1. cubic Ce4Pd12Sn25 [#204]: r²SCAN energy above hull 10 meV/atom, cohesive energy 4.07 eV/atom, states at Fermi level 0.34 per eV per atom, unenhanced Sommerfeld coefficient 33.2 mJ/(mol K²), density 8.42 g/cm³
2. hexagonal Ti2PtAs2 [#194]: r²SCAN energy above hull 271 meV/atom, cohesive energy 4.87 eV/atom, states at Fermi level 0.34 per eV per atom, unenhanced Sommerfeld coefficient 4.00 mJ/(mol K²), density 8.52 g/cm³, formation energy with spin-orbit coupling -0.709 eV/atom
3. Ir2Zn3 [C2/m]: r²SCAN energy above hull 92 meV/atom, cohesive energy 3.91 eV/atom, states at Fermi level 0.42 per eV per atom, unenhanced Sommerfeld coefficient 5.00 mJ/(mol K²), density 13.88 g/cm³, formation energy with spin-orbit coupling -0.177 eV/atom
4. tetragonal LaAu2ZnGe [#119]: r²SCAN energy above hull 57 meV/atom, cohesive energy 3.85 eV/atom, states at Fermi level 0.41 per eV per atom, unenhanced Sommerfeld coefficient 4.80 mJ/(mol K²), density 10.61 g/cm³, formation energy with spin-orbit coupling -0.647 eV/atom
5. orthorhombic Y3Rh3Si2 [#62]: r²SCAN energy above hull 0.0 meV/atom, cohesive energy 5.83 eV/atom, states at Fermi level 0.50 per eV per atom, unenhanced Sommerfeld coefficient 9.44 mJ/(mol K²), density 6.83 g/cm³
6. monoclinic Mn3Au11 [#12]: r²SCAN energy above hull 3 meV/atom, cohesive energy 3.59 eV/atom, states at Fermi level 0.29 per eV per atom, unenhanced Sommerfeld coefficient 9.5 mJ/(mol K²), density 16.24 g/cm³, formation energy with spin-orbit coupling -0.217 eV/atom
7. tetragonal Sc2MnIn [#123]: r²SCAN energy above hull 35 meV/atom, cohesive energy 3.75 eV/atom, states at Fermi level 0.82 per eV per atom, unenhanced Sommerfeld coefficient 7.68 mJ/(mol K²), density 5.16 g/cm³
8. monoclinic La6Sb3As2Te [#12]: r2SCAN+rVV10 energy above hull 20 meV/atom, cohesive energy 5.23 eV/atom, states at Fermi level 0.22 per eV per atom, unenhanced Sommerfeld coefficient 6.2 mJ/(mol K²), density 6.24 g/cm³, formation energy with spin-orbit coupling -1.696 eV/atom
9. tetragonal HoZrSb [#139]: r2SCAN+rVV10 energy above hull 0.0 meV/atom, states at Fermi level 0.93 per eV per atom, unenhanced Sommerfeld coefficient 6.54 mJ/(mol K²), density 8.47 g/cm³, net moment without 4f moments 0.18 μB per formula unit, formation energy with spin-orbit coupling -0.941 eV/atom
10. trigonal MnCo2 [#164]: r²SCAN energy above hull 108 meV/atom, cohesive energy 4.27 eV/atom, states at Fermi level 0.59 per eV per atom, unenhanced Sommerfeld coefficient 4.17 mJ/(mol K²), density 8.08 g/cm³
11. tetragonal Sc2ZrAl5 [#139]: r²SCAN energy above hull 54 meV/atom, cohesive energy 4.46 eV/atom, states at Fermi level 0.37 per eV per atom, unenhanced Sommerfeld coefficient 7.04 mJ/(mol K²), density 3.62 g/cm³
12. monoclinic Ag3CdF7 [#8]: r²SCAN energy above hull 53 meV/atom, cohesive energy 3.01 eV/atom, states at Fermi level 0.13 per eV per atom, unenhanced Sommerfeld coefficient 3.5 mJ/(mol K²), density 5.94 g/cm³
13. Ba2RhZrO6 [Fm-3m]: r²SCAN energy above hull 16 meV/atom, cohesive energy 5.96 eV/atom, states at Fermi level 0.40 per eV per atom, unenhanced Sommerfeld coefficient 9.5 mJ/(mol K²), density 6.84 g/cm³
14. tetragonal Y2Cu4AuGa3 [#115]: r²SCAN energy above hull 82 meV/atom, cohesive energy 4.02 eV/atom, states at Fermi level 0.54 per eV per atom, unenhanced Sommerfeld coefficient 12.7 mJ/(mol K²), density 8.11 g/cm³, formation energy with spin-orbit coupling -0.450 eV/atom
15. orthorhombic Cr2Ru5Ir [#38]: r²SCAN energy above hull 30 meV/atom, cohesive energy 5.73 eV/atom, states at Fermi level 0.57 per eV per atom, unenhanced Sommerfeld coefficient 10.72 mJ/(mol K²), density 12.35 g/cm³, formation energy with spin-orbit coupling -0.033 eV/atom
16. monoclinic CaNi3Si2 [#12]: r²SCAN energy above hull 58 meV/atom, cohesive energy 4.79 eV/atom, states at Fermi level 0.59 per eV per atom, unenhanced Sommerfeld coefficient 8.40 mJ/(mol K²), density 5.17 g/cm³
17. rhombohedral BaRh6Ga12 [#166]: r²SCAN energy above hull 20 meV/atom, cohesive energy 4.23 eV/atom, states at Fermi level 0.26 per eV per atom, unenhanced Sommerfeld coefficient 11.6 mJ/(mol K²), density 8.17 g/cm³
18. CaSc3Ni8 [R3m]: r²SCAN energy above hull 20 meV/atom, cohesive energy 4.66 eV/atom, states at Fermi level 0.61 per eV per atom, unenhanced Sommerfeld coefficient 17.3 mJ/(mol K²), density 6.49 g/cm³
19. tetragonal BaSr2InN [#123]: r2SCAN+rVV10 energy above hull 76 meV/atom, cohesive energy 3.31 eV/atom, states at Fermi level 0.46 per eV per atom, unenhanced Sommerfeld coefficient 5.45 mJ/(mol K²), density 4.75 g/cm³
20. rhombohedral Y3Fe7Cu2 [#166]: r²SCAN energy above hull 104 meV/atom, cohesive energy 4.38 eV/atom, states at Fermi level 0.72 per eV per atom, unenhanced Sommerfeld coefficient 20.3 mJ/(mol K²), density 6.89 g/cm³
21. Sc2ZrIn [I-4m2]: r²SCAN energy above hull 54 meV/atom, cohesive energy 4.34 eV/atom, states at Fermi level 0.34 per eV per atom, unenhanced Sommerfeld coefficient 3.20 mJ/(mol K²), density 5.36 g/cm³
22. tetragonal CaIrIn5 [#123]: r²SCAN energy above hull 0.0 meV/atom, cohesive energy 3.44 eV/atom, states at Fermi level 0.32 per eV per atom, unenhanced Sommerfeld coefficient 5.32 mJ/(mol K²), density 8.20 g/cm³, formation energy with spin-orbit coupling -0.414 eV/atom
23. tetragonal Y2Ir3AuSi4 [#115]: r²SCAN energy above hull 82 meV/atom, cohesive energy 6.13 eV/atom, states at Fermi level 0.48 per eV per atom, unenhanced Sommerfeld coefficient 11.3 mJ/(mol K²), density 10.37 g/cm³, formation energy with spin-orbit coupling -0.964 eV/atom
24. hexagonal dicalcium silicide (Ca2Si) [#194]: r²SCAN energy above hull 54 meV/atom, cohesive energy 3.43 eV/atom, states at Fermi level 0.06 per eV per atom, unenhanced Sommerfeld coefficient 0.45 mJ/(mol K²), density 2.31 g/cm³ [measured: Ca2Si (PbCl2 type, Pnma): density 2.17 g/cm³]